{"formula": "Zr2TcIn", "sg": "P4/mmm", "xc": "r²SCAN", "magnetic moment [μB/formula unit]": 0.00}
{"formula": "SiAsH", "sg": "Cmc21, no. 36", "xc": "HSE06+D3", "magnetic moment [μB/formula unit]": 0.00}
{"formula": "Zn2MnN3", "sg": "Cmc21, no. 36", "xc": "HSE03", "remark": "not the ground state", "magnetic moment [μB/formula unit]": 2.00}
{"formula": "Ta2N3F", "sg": "P21, no. 4", "xc": "r²SCAN", "magnetic moment [μB/formula unit]": 0.00}
{"formula": "Ba7ScW8O32", "sg": "I-4", "xc": "B3LYP", "remark": "the magnetic order is undecided", "magnetic moment [μB/formula unit]": 1.00}
{"formula": "MoNbCa2O6", "sg": "P21/c, no. 14", "xc": "r²SCAN", "magnetic moment [μB/formula unit]": 0.00}
{"formula": "Lu2Sr2S5", "sg": "Cm, no. 8", "xc": "r2SCAN+rVV10", "magnetic moment [μB/formula unit]": 0.00}
{"formula": "EuNaPO4", "sg": "P1, no. 1", "xc": "r²SCAN", "remark": "the magnetic order is undecided", "magnetic moment [μB/formula unit]": 7.0}
{"formula": "CoRh", "sg": "P3m1, no. 156", "xc": "PBEsol", "remark": "another spin order may be lower", "magnetic moment [μB/formula unit]": 2.12}
{"formula": "MoTiV2S8", "sg": "Pmm2, no. 25", "xc": "PBEsol+SOC", "remark": "another spin order may be lower", "magnetic moment [μB/formula unit]": 1.09}
{"formula": "Fe2SrSiO6", "sg": "C2, no. 5", "xc": "r²SCAN", "magnetic moment [μB/formula unit]": 0.00}
{"formula": "LiFeTiO4", "sg": "Cm", "xc": "r2SCAN+U", "remark": "the magnetic order is undecided", "magnetic moment [μB/formula unit]": 2.50}